First-principles data

Task: estimate the r2SCAN+U+rVV10 result for VCs₂Cl₅F in I4mm, no. 107.
Answer: formation energy from the elements -2.1 eV per atom

Q: What does r2SCAN+D4 give for RhI₃ in C2/m, no. 12?
A: The formation energy from the elements is -0.3 eV per atom.
As measured, it has a formation enthalpy of -40 kcal/mol (298 K).

Task: estimate the r²SCAN result for Ag₆Si₂O₇ in C2/m, no. 12.
Answer: formation energy from the elements -1.3 eV per atom

Task: estimate the r2SCAN+rVV10 result for AcLa₃Rb₄Se₈ in R3̄m, no. 166.
Answer: formation energy from the elements -2.1 eV per atom

Q: What does RPA@r2SCAN give for W₄Nb₂TaMo in C2/m, no. 12?
A: The formation energy from the elements is -0.1 eV per atom.

Q: What does MACE-MPA-0 (machine-learned potential) give for Zn₃FeTa₂ in R3̄m, no. 166 (remark: not the ground state)?
A: The formation energy from the elements is 0.0 eV per atom.

Task: estimate the r2SCAN+U result for orthorhombic CoNdO₃.
Answer: formation energy from the elements -2.5 eV per atom

Q: What does r²SCAN give for Nb₅Ta in Cmmm, no. 65?
A: The formation energy from the elements is 0.0 eV per atom.

Q: What does r2SCAN+rVV10 give for Bi2RhSe4Br in C2/m?
A: The formation energy from the elements is -0.5 eV per atom.

Q: What does r2SCAN+D4 give for GaAl₂In₂P₄As in Imm2, no. 44 (remark: doubtful: it includes the strain energy of another functional's geometry)?
A: The formation energy from the elements is -0.5 eV per atom.

Task: estimate the r2SCAN-L result for CaF2 in Fm-3m.
Answer: formation energy from the elements -4.1 eV per atom
In experiments on it, the formation enthalpy is -1219.6 kJ/mol (fluorite, 298 K).

Task: estimate the r2SCAN+D4+SOC result for P8Se3S in P1 (remark: doubtful: it includes the strain energy of another functional's geometry).
Answer: formation energy from the elements 0.0 eV per atom